DFT (r2SCAN) gives VAl2 [I41/amd] a cell volume (24 atoms) of 344.9 Å³.

DFT (PBE) predicts that intermetallic VMnCo2 [Fm-3m] has a unit cell volume of 190.1 Å³ and a number of formula units Z of 4.

r²SCAN+U gives vanadium oxide (VO2) [C2/m] a volume of the unit cell of 407.5 Å³, a number of atoms in the cell of 36 and a volume per atom of 11.32 Å³.

DFT (r2SCAN) gives D019 Ti3Ga [P63/mmc] a volume of the unit cell (Z = 2) of 129.3 Å³ and a volume per atom of 16.16 Å³.

OFR2 predicts that intermetallic Ta4Cu2Ni [Cmmm] has a cell volume V (Z = 2) of 206.8 Å³.

DFT (PBE) gives hafnium niobium nitride (HfNb3N4) [C2/c] a cell volume (Z = 4) of 350.1 Å³ and a volume per atom of 10.94 Å³.

MACE-MPA-0 (machine-learned potential) gives tin selenide (Sn2Se) [P63/mmc] a conventional cell volume of 162.5 Å³ and a number of atoms in the cell of 6.

r²SCAN+rVV10 predicts that intermetallic ZrNb2 [P-3m1] has a unit cell volume (Z = 1) of 58.05 Å³.

DFT (PBEsol) gives ordered Mg0.8Zn0.2Te [I-4m2] a volume of the unit cell (20 atoms) of 645.4 Å³.

DFT (PBEsol) gives ZnCdSi2S6 [R3] a unit cell volume (hexagonal axes) of 552.5 Å³ and a number of formula units Z of 3.

DFT (r2SCAN) gives AlScCO [R-3m] a unit cell volume (hexagonal axes) of 283.0 Å³ and a number of formula units Z of 6.

DFT (PBEsol) gives iron nickel oxide (FeNiO2) [P4/mmm] a volume of the unit cell of 36.97 Å³, a number of formula units Z of 1 and a volume per atom of 9.243 Å³.

r²SCAN+rVV10 predicts that VSn2S3Te3 [P3m1] has a unit cell volume (9 atoms) of 233.9 Å³.

DFT (PBEsol) predicts that HfSi4C3Ge2 [I-4m2] has a cell volume (20 atoms) of 298.3 Å³.

DFT (PBEsol) gives hafnium tungsten nitride (HfWN2) [P-6m2] a unit cell volume of 49.46 Å³ and a number of atoms in the cell of 4.

r²SCANh gives lanthanum gallium aluminum oxide (LaGa28Al3O48) [P1] a volume of the conventional unit cell of 842.4 Å³ and a number of atoms in the cell of 80.

DFT (r2SCAN) gives calcium tin bismuth nitride (Ca6SnBiN2) [Fm-3m] a volume of the unit cell (Z = 4) of 931.2 Å³ and a volume per atom of 23.28 Å³.

vdW-DF3-opt2 predicts that lanthanum thorium iodide (LaThI4) [Pmma] has a unit-cell volume (Z = 2) of 446.2 Å³ and a volume per atom of 37.18 Å³.

r²SCAN+rVV10 gives intermetallic Ti6CoNi2Pd3 [Cmmm] a unit cell volume of 337.6 Å³ and a number of atoms in the cell of 24.

DFT (PBEsol) predicts that intermetallic YPdAuAg [F222] has a cell volume V (16 atoms) of 290.7 Å³ and a volume per atom of 18.17 Å³.

PET-OMat-S (machine-learned potential) predicts that CaHF [F-43m] has a volume of the unit cell of 165.0 Å³, a number of formula units Z of 4 and a volume per atom of 13.75 Å³.

DFT (r2SCAN) predicts that rubidium manganese germanide (RbMn6Ge2) [P4/mmm] has a unit cell volume of 188.5 Å³ and a number of formula units Z of 1.

DFT (PBEsol) predicts that cesium magnesium lead chloride (Cs2MgPbCl6) [Fm-3m] has a unit cell volume (40 atoms) of 1196 Å³.

GFN1-xTB (tight binding) predicts that SbB3N4 [Imm2] has a volume of the conventional unit cell (16 atoms) of 214.1 Å³.